Calculated properties

r2SCAN with HSE06 band edges gives a Cu/ZnTe(001) stack (remark: this method failed a lab check: a barrier's change between two contacts on one III–V crystal; this method failed a lab check: a barrier's change between two nitrides or other such compounds on Si or Ge) a ΦBn of 1.02 eV and a ΦBp of 0.93 eV.

r2SCAN with HSE06 band edges gives a Zr3Si2/AlAs(110) stack (remark: this method failed its lab check) a ΦBn of 0.74 eV and a ΦBp of 1.25 eV.

r2SCAN+rVV10 with HSE06 band edges predicts that the Rh(001)–Ta3N5(011) (pseudobrookite structure) interface has a ΦBn of 0.54 eV.

r2SCAN+rVV10 with HSE06 band edges predicts that orthorhombic W2C(010) on a rhombohedral Ba2PCl(0001) substrate (remark: this method failed a lab check: a barrier's change between two metals on one substrate) has a ΦBn of 1.33 eV and a ΦBp of 0.484 eV.

r2SCAN+rVV10 with HSE06 band edges gives MAX-phase Ti2AlN(0001) on a rock-salt MgO(100) substrate (remark: this method failed a lab check: a barrier's change between two metals on one substrate) a ΦBn of 2.52 eV and a ΦBp of 4.17 eV.

r2SCAN+rVV10 with HSE06 band edges predicts that the Zn(0001)–LaAlO3(10−14) (rhombohedral perovskite structure) interface has a ΦBn of 1.13 eV.

r2SCAN with HSE06 band edges predicts that ErH2 on SiGe(110) (remark: this method failed its lab check; 4f levels left out) has a ΦBn of 0.58 eV and a ΦBp of 0.46 eV.

r2SCAN+rVV10 with HSE06 band edges predicts that the TiN(001)–NaF(001) (rock salt structure) interface has a ΦBn of 2.18 eV.

r2SCAN+rVV10 with HSE06 band edges predicts that cubic TiN(100) on a cubic KBr(100) substrate (remark: this method failed a lab check: a barrier's change between two metals on one substrate) has a ΦBn of 1.30 eV and a ΦBp of 4.22 eV.

r2SCAN with HSE06 band edges gives a Ta2Co/GaP(001) stack (remark: this method failed its lab check) a ΦBn of 1.07 eV and a ΦBp of 1.16 eV.

r2SCAN with HSE06 band edges gives an IrSn2/Ge(001) stack (remark: this method failed its lab check) a ΦBn of 0.81 eV and a ΦBp of -0.16 eV.

r2SCAN+rVV10 with HSE06 band edges predicts that P63/mmc Ti2AlC(0001) on P63/mmc BN(0001) (remark: this method failed a lab check: a barrier's change between two metals on one substrate) has a ΦBn of 1.87 eV and a ΦBp of 3.65 eV.

r2SCAN+rVV10 with HSE06 band edges predicts that fcc Cu(110) on an orthorhombic NaAlF4(010) substrate (remark: this method failed a lab check: a barrier's change between two metals on one substrate) has a ΦBn of 2.44 eV and a ΦBp of 6.85 eV.

r2SCAN with HSE06 band edges gives a Ti3SiC2/CdSe(0001) stack (remark: this method failed a lab check: a barrier's change between two contacts on one III–V crystal; this method failed a lab check: a barrier's change between two nitrides or other such compounds on Si or Ge) a ΦBn of -0.287 eV and a ΦBp of 1.70 eV.

r2SCAN+rVV10 with HSE06 band edges predicts that the CuZn(110)–BeO(10−10) (wurtzite structure) interface has a ΦBn of 5.07 eV.

r2SCAN with HSE06 band edges predicts that a V3Si/Si(001) stack, with interfacial S (remark: this method failed its lab check) has a ΦBn of 0.44 eV and a ΦBp of 0.68 eV.